First-principles data

formula, symmetry, theory, remark, result
orthorhombic Al3MnMo2, #65, HSE06, not the ground state, total magnetic moment 0.00 μB per formula unit
K2Ni9In2Sn5, P-3m1, r²SCAN+rVV10, the magnetic order is undecided, magnetic moment per formula unit 0.48 μB
monoclinic Ba4Co3O12Y, #8, r²SCAN+U, -, total spin moment 4.0 μB per formula unit
Heusler Co2SnTi, -, BLYP, -, magnetic moment 2.00 μB/formula unit
BaPd4Ge4, I4/m, r²SCAN, -, net magnetic moment 0.00 μB/formula unit
orthorhombic BaCr2Te4, #62, r²SCAN+rVV10, -, magnetic moment 0.00 μB/formula unit
Y7TcSi8O28, P1, r²SCAN, the magnetic order is undecided, total spin moment per formula unit 4.00 μB
monoclinic Fe2NiO6Si, #13, r²SCAN+U, -, magnetic moment per formula unit 2.0 μB
trigonal In2N5Ti4, #164, r²SCAN, -, magnetic moment 0.00 μB/formula unit
hexagonal Os6RuW, #187, r²SCAN, -, total spin moment 0.00 μB per formula unit
hexagonal Se4Ti3, #176, r²SCAN, -, net magnetic moment 0.05 μB/formula unit
Li2CO3, Cmc21, r²SCAN, -, magnetic moment 0.00 μB/formula unit
hexagonal CuF3 (copper(III) fluoride), #182, r²SCAN, -, total magnetic moment per formula unit 0.00 μB
Na3Li4Cu2Br11, P-1, r²SCAN, the magnetic order is undecided, total magnetic moment 2.0 μB per formula unit
tetragonal AlFe2Ta, #123, r²SCAN, -, net magnetic moment 0.00 μB per formula unit
calcium ferrite-type AlNaO4Si, -, r²SCAN, -, magnetic moment 0.00 μB/formula unit
monoclinic CuFeMgO3, #9, r²SCAN+U, -, magnetic moment 0.00 μB/formula unit
perovskite gadolinium scandate, -, r²SCAN+rVV10, in its own antiferromagnetic order, total magnetic moment 0.00 μB per formula unit
tetragonal AsSbSn, #129, r²SCAN+rVV10, -, magnetic moment 0.00 μB/formula unit
SrPbF4, P4/mmm, r²SCAN+rVV10, -, net magnetic moment 0.00 μB per formula unit
hexagonal F3TlV, #194, r²SCAN, -, net magnetic moment per f.u. 0.00 μB
cubic CNTi2, #227, r²SCAN, -, total magnetic moment 0.00 μB per formula unit
orthorhombic Cd2In9Na3, #71, r²SCAN+rVV10, -, magnetic moment 0.00 μB/formula unit
tetragonal C4CoHgN4Se4, #82, PBEsol, doubtful: it relaxed to a cell whose proportions differ from the given one's by over 8%, total spin moment 3.00 μB/formula unit
trigonal Ni2PdSb3Te, #156, r²SCAN, -, total magnetic moment 0.00 μB per formula unit
monoclinic CuC4N2H4Cl2, #12, BEEF-vdW, other calculations of this phase find no net moment, net magnetic moment per f.u. 1.00 μB
cubic BaCaO6RuSr, #216, PBEsol+SOC, not the ground state, total spin moment 1.87 μB per formula unit
YNi3, R-3m, r²SCAN, -, magnetic moment per formula unit 0.66 μB
monoclinic Co2Mn3Ni7, #10, r²SCAN, another spin order may be lower, magnetic moment per formula unit 18.51 μB
calcite-type iron borate, #167, HSE06, in its own antiferromagnetic order, total magnetic moment 0.00 μB/formula unit
orthorhombic AsB2V2, #65, PBE, -, total magnetic moment per formula unit 0.00 μB
triclinic Ba8F40LaRh7, #2, r²SCAN, -, total magnetic moment 0.00 μB per formula unit